Formula  Symmetry  Case  Method  Remark  Result
IrCuZn4  Cmcm  -  r2SCAN  -  number of electrons in occupied 5d states per Ir atom 8.6; band center ε_5d − E_F of occupied Ir states -2.78 eV; number of electrons in occupied 3d states per Cu atom 9.8; band center ε_3d − E_F of occupied Cu states -3.37 eV; number of electrons in occupied 3d states per Zn atom 10; band center ε_3d − E_F of occupied Zn states -7.83 eV
Sc2Ta3Ge4  P21/c, No. 14  -  r2SCAN+rVV10  -  net magnetization 0.00 μB/atom
BaAgSb  P63/mmc, No. 194  -  r2SCAN + SOC  The undoped crystal's own electrons and holes change the coefficient by 10 μV/K or more up to 10¹⁸ per cm³ at 300 K, up to 10¹⁹ at 600 K and up to 10¹⁹ at 900 K, and the second set's often at heavier doping and lower temperature too. Those values hang on the gap, and on giving electrons and holes the same relaxation time. r2SCAN usually makes a gap too narrow. HSE06 gives these bands a gap of 0.33 eV  intrinsic Seebeck coefficient at 300 K 68 μV/K; intrinsic Seebeck coefficient at 600 K 16 μV/K; intrinsic Seebeck coefficient at 900 K 15 μV/K
MnNbPt2  P4/mmm, No. 123  -  PET-OMat-S (machine-learned potential)  -  C44 133.4 GPa; ν_VRH 0.252; longitudinal sound velocity v_l (polycrystalline) 4.777 km s⁻¹; transverse acoustic velocity v_T in polycrystalline form 2.750 km s⁻¹; Debye temperature from elastic constants 367.4 K
TlH2PO3  Pna21, No. 33  -  r2SCAN  -  wavenumber of the most intense infrared band 2796 cm⁻¹; band strength A of the most intense IR absorption 1842 km/mol; sum of infrared (IR) band intensities 7161 km/mol; maximum polar-mode LO frequency ω_LO 2852 cm⁻¹
WInO4  Cmmm  (010) surface, 14.1 Å film  HSEsol  -  calculated E_g 0.00 eV
Fe2Al3  I4/mmm, No. 139  -  r2SCAN  -  volume scaling exponent of the magnetic moment 4.22; incompressibility K 123 GPa
WSTe/HfNBr heterobilayer  -  -  r2SCAN+rVV10  -  interlayer adhesion energy 15.89 meV/Å^2; interlayer distance d 3.699 Å; interface dipole 0.072 eV
EuB2Se4  I422, No. 97  -  r2SCAN+U  -  mean Eu spin magnetic moment including the spin polarization it induces 6.99 μB
RuPS  P21/c, No. 14  S-site vacancy (VS)  r2SCAN with HSE06 band edges  -  unpaired-spin count for q = +2 0.00; unpaired-spin count for q = +1 1; unpaired-spin count for q = -1 1; unpaired-spin count for q = -2 0.00
YNi5Zn7  Imm2, No. 44  -  r2SCAN  -  formation energy from the elements -0.30 eV atom⁻¹
Mn2FeO3  Ibam, No. 72  -  r2SCAN  -  G-modulus 18 GPa; Young's modulus 51 GPa
amorphous Se36Sb33Ge31  -  -  r2SCAN+rVV10  a learned potential made the glass  specific mass 5.31 g/cm3
Y2TeSe2  Immm, No. 71  Se self-interstitial (Se(i)), optimal growth conditions for forming the defect  r2SCAN+rVV10 with HSE06 band edges  further charges may be stable  E_f(q = +3, E_F = E_VBM) 0.27 eV; E_f(q = +2, E_F = E_VBM) 0.46 eV; E_f(q = -2, E_F = E_VBM) 4.54 eV
Ti3Ga2N  P4132  -  r2SCAN  -  Drude plasma energy ħΩ_p 2.33 eV; Fermi-surface rms average of v_F 2.05 ×10⁵ m/s; ρ·λ 21.6 ×10⁻¹⁶ Ω m²
Fm-3m K2Pt(111)/Pnma MoO3(100) interface  -  -  r2SCAN+rVV10  -  work of separation (WoS) 1.64 J m-2; shortest interfacial contact distance 2.02 Å; interface dipole -4.28 eV
fergusonite YbTaO4  C2/c, No. 15  -  r2SCAN  -  closest Ta–O contact distance 1.86 Å; closest Yb–O contact distance 2.27 Å
KLiWO4  Cc, No. 9  -  r2SCAN  -  calculated minimum direct band gap 5.76 eV; calculated band gap with SOC 5.68 eV
La3Cu2Ag2  C2/m, No. 12  -  r2SCAN  metallic, and in good metals electrons carry most of the heat  ratio of bulk to shear moduli (K/G) 4.31; longitudinal wave velocity 3.24 km s⁻¹; transverse wave speed c_T 1.36 km s⁻¹; v_m 1.54 km s⁻¹; θ_D 156 K; minimum lattice contribution to the thermal conductivity 0.38 W/mK
YScTe3  P21/m, No. 11  -  r2SCAN+rVV10  -  elastic modulus c11 61.6 GPa; elastic modulus c12 20.4 GPa; elastic modulus c13 23.2 GPa; elastic modulus c22 73.6 GPa; elastic modulus c23 20.0 GPa; elastic modulus c33 62.8 GPa
Aea2 Si2CN4(100) on Fd-3m C(110)  -  -  r2SCAN+rVV10 with HSE06 band edges  -  valence band discontinuity ΔE_v (positive if higher in the film) -1.30 eV
Mn3Pd2Te8  C2/m, No. 12  -  r2SCAN+rVV10  -  g(E_F) 0.50 per eV per atom
ordered Ba0.25Ca0.75Zn  P4/mmm, No. 123  -  r2SCAN  -  elastic modulus c11 60.2 GPa; elastic modulus c12 10.6 GPa; elastic modulus c13 22.7 GPa; elastic modulus c33 48.7 GPa; elastic modulus c44 21.2 GPa; elastic modulus c66 13.5 GPa
K2BaPa2O7  I4/mmm, No. 139  -  r2SCAN  -  effective hole mass parallel to the ab plane 3.5 m0; hole effective mass along the c axis 12 m0
Ca2Ge3O8  C2/m, No. 12  Al at the Ge position (AlGe), lattice site 4h, frac. coords 0 0.26 0.5, in the growth limit where the defect forms most readily  r2SCAN with HSE06 band edges  further charges may be stable  E_f(q = 0, E_F = E_VBM) 1.90 eV; E_f(q = -1, E_F = E_VBM) 3.52 eV
amorphous Ca0.6Ga0.4O1.2 on monolayer MoS2  -  -  r2SCAN  a learned potential made the glass; this method failed its lab check  mass density of the insulator 3.643 g/cm3; insulator's high-frequency relative permittivity ε_∞ 3.181
Hf2CrMn3  R-3m  +1.5% uniaxial strain along [1-100], other dimensions held  r2SCAN+rVV10  doubtful  mean density of states in a window of roughly ±0.2 eV centred on E_F 0.644 states/eV per atom; spin polarisation near the Fermi level 0.86 %; maximum atom-resolved spin moment 2.834 μB
CaIn2F8  C2/m  Zr on In's site, in the growth that favours it most  r2SCAN with HSE06 band edges  further charges may be stable  formation energy with the Fermi level at midgap -1.58 eV
Y2GeO5  C2/c  -  r2SCAN+rVV10  -  G-modulus 54 GPa; Young's modulus 132 GPa
Na4Mn2Sc3RhO10  Cm, No. 8  -  r2SCAN  -  volumetric mass density 4.37 g/cm3; ΔE vs. competing phases 88 meV per atom; E_coh 5.35 eV atom⁻¹; density of states at the Fermi level 0.11 per eV per atom
LaMgB5O10  P21/c  -  r2SCAN  -  elastic modulus c46 1.1 GPa
Sn4GeSe6  Cc  -  HSE06  -  calculated minimum direct band gap 1.19 eV; calculated band gap with SOC 1.06 eV; calculated minimum direct band gap with spin-orbit coupling 1.10 eV